Simulation summary

With r2SCAN+D3(BJ)-ATM+SOC, we obtain for ordered Cs$_{0.5}$Rb$_{2.5}$Au$_2$I in C2 an energy of mixing ΔE$_{mix}$ (reference states: Cs$_3$Au$_2$I and Rb$_3$Au$_2$I, both in space group Immm) of 1.041 meV per atom.